Simulation summary

formula	space group	theory	remark	magnetic moment [μB per atom]
Li2MnBr6	No. 148	r2SCAN+rVV10	-	0.3
orthorhombic ErFeO3	-	RPBE	in its own antiferromagnetic order; 4f moments left out	0.0
Zn2ZrO4	P4322	DFT (r2SCAN)	-	0.0
GdScO3	P63/mmc	DFT (r2SCAN)	-	0.0
VO2(R)	-	DFT (LDA)	-	0.3
Na4Y3NpSe8	R-3m	r2SCAN+rVV10	-	0.0
FeS	No. 187	DFT-PBEsol	not the ground state	1.1
AuAl2TiS5	No. 6	r2SCAN+rVV10	-	0.0
TiVW2	No. 225	DFT (r2SCAN)	-	0.0
w-BN	No. 186	DFT (r2SCAN)	-	0.0
SbO(AsO4)	No. 62	r2SCAN+rVV10	-	0.0
Ca6Ge2NS	P21/c	r2SCAN+rVV10	-	0.1